Calculated properties

LaYNi4Ga2 in P-6m2; TPSS (remark: doubtful: it includes the strain energy of another functional's geometry); E_form -0.51 eV per atom
tetragonal Ru1 Sc4 in I4/m, no. 87; DFT-HSE06; E_form -0.38 eV per atom
tetragonal As1 Pt5 Sc1 in P4/mmm, no. 123; DFT-r2SCAN; E_form -0.82 eV per atom
tetragonal Al14 Ge1 Ta2 Zn3 in P4/nmm, no. 129; DFT-r2SCAN; E_form -0.07 eV per atom
orthorhombic ordered PbZr₀.₂Ti₀.₈O₃ in Cmm2, no. 35; HSEsol; E_form -2.48 eV per atom
cubic C1 Fe16 Si7 U6 in Fm3̄m, no. 225; DFT-r2SCAN; E_form -0.23 eV per atom
cubic Cr1 Ru2 V1 in Fm3̄m, no. 225; DFT-r2SCAN; E_form -0.11 eV per atom
monoclinic N4 Ta3 in P2₁/m, no. 11; DFT-r2SCAN; E_form -1.32 eV per atom